## Zr4SnC2Sb (space group P-6m2), (11-20) surface, 6.7 Å film
r²SCAN results
workfunction: 3.4 eV

## C12H20N2O6 (space group P-1)
r2SCAN+rVV10 results
C11: 24.2 GPa
C12: 17.1 GPa
C13: 14.0 GPa
C22: 26.7 GPa
C23: 11.4 GPa
C33: 27.1 GPa

## Cu3Pd13S7 (space group R3m, #160)
r²SCAN results
copper electric field gradient (V_zz): 0.64 ×10²¹ V/m²
electric field gradient asymmetry η at the copper nucleus: 0.90
Cu NQCC (absolute value): 3.40 MHz
Cu NQR frequency ν_NQR (highest line): 1.92 MHz

## TiV2Rh (space group F-43m, #216)
r2SCAN with spin–orbit coupling results
spin magnetization μ₀M: 0.16 T

## La6MgAg5 (space group Immm)
r²SCAN results
R(450 nm): 46 %
R(550 nm): 54 %
R(633 nm): 54 %
R(650 nm): 56 %

## CsKSb2S4 (space group C2, #5)
r2SCAN+rVV10 results
ΔE_f: -0.8 eV/atom

## Ca6AgIn (space group I4/mmm, #139)
r²SCAN results
ε″ (interband, 0.5 eV): 71
ε″ (interband, 0.75 eV): 36
ε″ (interband, 1 eV): 23
ε″ (interband, 1.25 eV): 19
ε″ (interband, 1.5 eV): 8.7
ε″ (interband, 2 eV): 3.8

## La2O2(CN2) (space group P-3m1, #164), conduction-band electrons
r2SCAN with spin–orbit coupling results
Seebeck coefficient S at T = 900 K and doping concentration 1e+18 cm⁻³: -766 μV/K
Seebeck coefficient S at T = 900 K and doping concentration 1e+19 cm⁻³: -568 μV/K
Seebeck coefficient S at T = 900 K and doping concentration 1e+20 cm⁻³: -370 μV/K
Seebeck coefficient S at T = 900 K and doping concentration 1e+21 cm⁻³: -177 μV/K

## Y5Ir19Si12 (space group P-62m)
r²SCAN results
average volume of yttrium atoms by Bader partitioning: 13.8 Å3
average volume of iridium atoms by Bader partitioning: 20.2 Å3
average volume of silicon atoms by Bader partitioning: 8.8 Å3

## TaVRuAl(110) surface (space group F-43m, #216), 6.6 Å film
r²SCAN results
D(E) averaged from about 0.2 eV below to about 0.2 eV above E_F: 0.767 states/eV per atom
spin polarisation near the Fermi level: 10.44 %
max. atomic spin moment m_s: 2.305 μ_B

## C14H12N4O3 (space group P-1, #2)
r2SCAN+rVV10 results
C44: 4.7 GPa
C55: 6.9 GPa
C66: 2.8 GPa
C14: -0.7 GPa
C15: -0.2 GPa
C16: 1.9 GPa

## Ba3Fe2PtO9(10-10) surface (space group P6_3mc, #186), terminated by a half-occupied layer of Ba2Fe2, with O beneath
r²SCAN results
displacement of surface barium atoms away from the middle of the slab: -0.13 Å
displacement of surface iron atoms away from the middle of the slab: -0.43 Å

## FeTi2(PO4)3 (space group R-3c)
r2SCAN+U results
cell volume per atom: 12 Å³ per atom

## Mn4AuC2As (space group P-6m2, #187), neutral Mn vacancy (site 2 of 2), 32-atom cell
HISS results
D(E) averaged from about 0.4 eV below to about 0.4 eV above E_F: 0.344 states/eV per atom
spin polarisation near the Fermi level: -6.13 %
net magnetic moment of the simulation cell (spin only): 47.58 μ_B
max. atomic spin moment m_s: 3.449 μ_B

## YHfPt4Ga2 (space group P-6m2, #187)
r²SCAN results
wavelength of the dip in reflectivity: 470 nm
dip reflectance: 38 %

## Mn3FeIr12 (space group P4/mmm, #123)
r²SCAN results
C11: 438 GPa
C12: 222 GPa
C13: 214 GPa
C33: 439 GPa
C44: 208 GPa
C66: 219 GPa

## SrLaAgSe2S (space group Cmcm, #63), La-site Fe
HSE results
(0/+1) charge transition level above the VBM: 0.15 eV
(0/+1) charge transition level below the CBM: 2.16 eV
(-1/0) charge transition level above the VBM: 0.77 eV
(-1/0) charge transition level below the CBM: 1.54 eV

## Sr2Mg2Ag15 (space group R-3m, #166)
r²SCAN results
density of states at the Fermi energy: 0.36 per eV per atom

## WAlO4 (space group C2/m), +3% shear strain between [100] and [010]
HSE results
lowest zone-center optical phonon frequency (negative if imaginary): 159.8 1/cm

## Bi3GaO6 (space group Cmc21), holes
r2SCAN with spin–orbit coupling results
maximum power factor divided by relaxation time at 300 K: 13 ×10¹⁰ W/(m K² s)
maximum power factor divided by relaxation time at 600 K: 22 ×10¹⁰ W/(m K² s)
maximum power factor divided by relaxation time at 900 K: 24 ×10¹⁰ W/(m K² s)

## Mn2Sn (space group P6_3/mmc, #194)
r²SCAN results
modulus of rigidity (G): 30.1 GPa
E-modulus: 78.9 GPa
Poisson ratio (ν): 0.31
mass density: 7.13 g/cm³
bulk modulus of elasticity: 68.6 GPa
universal anisotropy index (5G_V/G_R + K_V/K_R − 6): 1.1

## Mg8Cu (space group I4/mmm, #139)
r²SCAN results
ε″ (interband, 0.5 eV): 54
ε″ (interband, 0.75 eV): 77
ε″ (interband, 1 eV): 80
ε″ (interband, 1.25 eV): 56
ε″ (interband, 1.5 eV): 31
ε″ (interband, 2 eV): 11

## NiPd (space group Pmma, #51)
r²SCAN results
ε″ (interband, 3 eV): 12
ε″ (interband, 5 eV): 5.3

## ScHf3C2Se2 (space group P3m1, #156)
r²SCAN results
bare Drude plasma energy: 3.16 eV
lowest of the three principal unscreened plasma energies: 1.98 eV
ħω of the lowest plasmon: 20.26 eV
total solar absorptance of an opaque surface: 54 %
visible transmittance T_vis at a film thickness of 10 nm: 43 %
spectral width of the indefinite-permittivity range: 0.00 eV